DFT results

According to r²SCAN, Mn3Pd20P6 (manganese palladium phosphide) [No. 225] has a vibrational entropy (50 K) of 139 J/(mol K), a vibrational entropy (100 K) of 392 J/(mol K), a vibrational entropy (200 K) of 780 J/(mol K), a vibrational entropy (298 K) of 1044 J/(mol K), a vibrational entropy (600 K) of 1531 J/(mol K) and a vibrational entropy (1000 K) of 1897 J/(mol K).